At the r²SCAN+rVV10 level, a-SnO₂-Al₂O₃-In₂O₃-ZnO (molar ratio 52.6:16.7:11.5:19.2) (remark: a learned potential made the glass) shows a mean Z*_Al of 2.89 e, a mean Z*_In of 3.24 e, a mean Z*_O of -2.03 e, a mean Z*_Sn of 4.00 e and a mean Z*_Zn of 2.16 e.
According to HSEsol, Cu2HgSnSTe3 (Cm) (at 1.5 GPa) (remark: doubtful) has a calculated minimum direct band gap of 0.511 eV.